First-principles data

ErCuW2O8 [P-1]; DFT-r2SCAN; elastic constant (C24) 5.5 GPa; elastic constant (C25) 12.4 GPa; elastic constant (C26) -40.7 GPa; elastic constant (C34) 5.8 GPa; elastic constant (C35) -15.3 GPa; elastic constant (C36) -22.2 GPa
Mo3MnB4 [Pmm2]; DFT-r2SCAN; elastic constant (C44) 210 GPa; elastic constant (C55) 200 GPa; elastic constant (C66) 242 GPa
C8H10ClN3O [P-1]; r2SCAN+rVV10; elastic constant (C44) 5.1 GPa; elastic constant (C55) 6.0 GPa; elastic constant (C66) 9.8 GPa; elastic constant (C14) 3.4 GPa; elastic constant (C15) -1.3 GPa; elastic constant (C16) 11.0 GPa
La5Sb3Br [P63/mcm]; r2SCAN+rVV10; elastic constant (C11) 124 GPa; elastic constant (C12) 45.2 GPa; elastic constant (C13) 33.4 GPa; elastic constant (C33) 102 GPa; elastic constant (C44) 35.6 GPa
SrIn(BF4)F2 [P1]; r2SCAN+rVV10; elastic constant (C11) 42.9 GPa; elastic constant (C12) 11.4 GPa; elastic constant (C13) 11.7 GPa; elastic constant (C22) 38.0 GPa; elastic constant (C23) 12.0 GPa; elastic constant (C33) 18.1 GPa
C7H4CdN4O3 [P21/c]; r2SCAN+rVV10; elastic constant (C46) 4.7 GPa
SrCaAg2Zn2 [P-3m1]; DFT-r2SCAN; elastic constant (C11) 83.1 GPa; elastic constant (C12) 46.8 GPa; elastic constant (C13) 31.1 GPa; elastic constant (C33) 47.2 GPa; elastic constant (C44) 15.4 GPa; elastic constant (C14) 0.2 GPa
C5H8LiNO4 [P1]; r2SCAN+rVV10; elastic constant (C24) 1.0 GPa; elastic constant (C25) 1.5 GPa; elastic constant (C26) -5.1 GPa; elastic constant (C34) -1.0 GPa; elastic constant (C35) -2.4 GPa; elastic constant (C36) 2.9 GPa
Sc5NbN6 [C2/m]; DFT-r2SCAN; elastic constant (C11) 470 GPa; elastic constant (C12) 114 GPa; elastic constant (C13) 113 GPa; elastic constant (C22) 472 GPa; elastic constant (C23) 114 GPa; elastic constant (C33) 470 GPa
InRu2O6 [P-3m1]; DFT-r2SCAN; elastic constant (C11) 323 GPa; elastic constant (C12) 127 GPa; elastic constant (C13) 84.6 GPa; elastic constant (C33) 147 GPa; elastic constant (C44) 57.5 GPa; elastic constant (C14) -3.7 GPa
Ag3(PO4)2 [P1]; DFT-r2SCAN; elastic constant (C44) 11.1 GPa; elastic constant (C55) 14.1 GPa; elastic constant (C66) 15.7 GPa; elastic constant (C14) -6.3 GPa; elastic constant (C15) 5.2 GPa; elastic constant (C16) -3.4 GPa
K2EuGeSe5 [P21/c]; r2SCAN+rVV10; elastic constant (C46) -1.1 GPa
SrMn(SeO3)2 [P21/c]; r2SCAN+U; elastic constant (C11) 64.1 GPa; elastic constant (C12) 16.5 GPa; elastic constant (C13) 21.1 GPa; elastic constant (C22) 57.7 GPa; elastic constant (C23) 27.3 GPa; elastic constant (C33) 72.8 GPa
La3Pd4In2 [C2/m]; DFT-r2SCAN; elastic constant (C44) 32.2 GPa; elastic constant (C55) 23.6 GPa; elastic constant (C66) 20.9 GPa; elastic constant (C15) -2.5 GPa; elastic constant (C25) -0.8 GPa; elastic constant (C35) 8.9 GPa
Mg3NbRh4 [Pmmm]; DFT-r2SCAN; elastic constant (C11) 224 GPa; elastic constant (C12) 103 GPa; elastic constant (C13) 110 GPa; elastic constant (C22) 232 GPa; elastic constant (C23) 88.6 GPa; elastic constant (C33) 228 GPa
BaAu2SnS4 [C2221]; r2SCAN+rVV10; elastic constant (C11) 89.4 GPa; elastic constant (C12) 34.5 GPa; elastic constant (C13) 36.4 GPa; elastic constant (C22) 46.2 GPa; elastic constant (C23) 22.5 GPa; elastic constant (C33) 46.5 GPa
Au2GaAl6 [Immm]; DFT-r2SCAN; elastic constant (C11) 157 GPa; elastic constant (C12) 97.3 GPa; elastic constant (C13) 49.8 GPa; elastic constant (C22) 143 GPa; elastic constant (C23) 73.5 GPa; elastic constant (C33) 187 GPa
AgZnPO4 [P21/c]; DFT-r2SCAN; elastic constant (C46) 1.5 GPa
Hf2TiN3 [I4/mmm]; DFT-r2SCAN; elastic constant (C11) 516 GPa; elastic constant (C12) 216 GPa; elastic constant (C13) 124 GPa; elastic constant (C33) 529 GPa; elastic constant (C44) 131 GPa; elastic constant (C66) 237 GPa
Ba5Mg4Zn4 [I4/m]; DFT-r2SCAN; elastic constant (C11) 35.0 GPa; elastic constant (C12) 17.9 GPa; elastic constant (C13) 14.7 GPa; elastic constant (C33) 44.4 GPa; elastic constant (C44) 13.9 GPa; elastic constant (C66) 15.4 GPa
SrAs [P-62m]; r2SCAN+rVV10 and r2SCAN; elastic constant (C11) 79.7 GPa; elastic constant (C12) 32.3 GPa; elastic constant (C13) 25.0 GPa; elastic constant (C33) 79.4 GPa; elastic constant (C44) 30.5 GPa
Mg4Pd5Sn4 [R3m]; DFT-r2SCAN; elastic constant (C11) 146 GPa; elastic constant (C12) 76.1 GPa; elastic constant (C13) 65.7 GPa; elastic constant (C33) 146 GPa; elastic constant (C44) 32.1 GPa; elastic constant (C14) 5.0 GPa
Fe2Rh6Ir [C2/m]; DFT-r2SCAN; elastic constant (C11) 423 GPa; elastic constant (C12) 174 GPa; elastic constant (C13) 157 GPa; elastic constant (C22) 426 GPa; elastic constant (C23) 149 GPa; elastic constant (C33) 447 GPa
Ca3Fe2Ge4 [C2/m]; DFT-r2SCAN; elastic constant (C44) 38.7 GPa; elastic constant (C55) 38.3 GPa; elastic constant (C66) 52.4 GPa; elastic constant (C15) 13.5 GPa; elastic constant (C25) -4.0 GPa; elastic constant (C35) -7.3 GPa
Ca2Ir2GaSi [P4mm]; DFT-r2SCAN; elastic constant (C11) 195 GPa; elastic constant (C12) 57.7 GPa; elastic constant (C13) 39.8 GPa; elastic constant (C33) 85.7 GPa; elastic constant (C44) 40.4 GPa; elastic constant (C66) 87.1 GPa
Y3Zn9Si2 [Immm]; DFT-r2SCAN; elastic constant (C11) 160 GPa; elastic constant (C12) 52.0 GPa; elastic constant (C13) 49.2 GPa; elastic constant (C22) 138 GPa; elastic constant (C23) 62.5 GPa; elastic constant (C33) 165 GPa
Ag6TaVSe8 [P-4m2]; r2SCAN+rVV10; elastic constant (C11) 34.8 GPa; elastic constant (C12) 24.5 GPa; elastic constant (C13) 12.4 GPa; elastic constant (C33) 46.9 GPa; elastic constant (C44) 5.1 GPa; elastic constant (C66) 17.1 GPa
CuNbN2 [R-3m]; DFT-r2SCAN; elastic constant (C11) 368 GPa; elastic constant (C12) 94.6 GPa; elastic constant (C13) 125 GPa; elastic constant (C33) 502 GPa; elastic constant (C44) 14.6 GPa; elastic constant (C14) -0.1 GPa
Ca2Sn2AsP [P4mm]; r2SCAN+rVV10; elastic constant (C11) 86.8 GPa; elastic constant (C12) 55.3 GPa; elastic constant (C13) 16.2 GPa; elastic constant (C33) 112 GPa; elastic constant (C44) 24.6 GPa; elastic constant (C66) 50.8 GPa
MnGe2F6 [P21/c]; r2SCAN+U; elastic constant (C11) 15.7 GPa; elastic constant (C12) 5.5 GPa; elastic constant (C13) 10.5 GPa; elastic constant (C22) 14.2 GPa; elastic constant (C23) 17.1 GPa; elastic constant (C33) 72.3 GPa
Ca2NiRh4Sb3 [P-4m2]; DFT-r2SCAN; elastic constant (C11) 143 GPa; elastic constant (C12) 84.1 GPa; elastic constant (C13) 110 GPa; elastic constant (C33) 173 GPa; elastic constant (C44) 34.7 GPa; elastic constant (C66) 39.5 GPa
NiMn2O6 [C2/m]; r2SCAN+U+rVV10; elastic constant (C44) 12.7 GPa; elastic constant (C55) 12.9 GPa; elastic constant (C66) 149 GPa; elastic constant (C15) 5.2 GPa; elastic constant (C25) -5.5 GPa; elastic constant (C35) -0.2 GPa